Simulation summary

Ba-Ca-Mg compound Ba8CaMg2 (No. 71) by r2SCAN (remark: metallic, and in good metals electrons carry most of the heat) → B/G 1.95, speed of longitudinal sound waves 2.27 km/s, transverse acoustic velocity 1.25 km/s, mean sound velocity vm 1.39 km/s, Debye temperature θD 110 K, minimum lattice thermal conductivity κ_min 0.19 W m⁻¹ K⁻¹